First-principles data

| Compound | Space group | Theory | Result |
|---|---|---|---|
| ZnBeTe2 | Cm | HSE | computed bandgap energy 2.75 eV |
| TiV2O6 | Pmn21 | r2SCAN+U | E_compound − E_competing phases 14 meV/atom |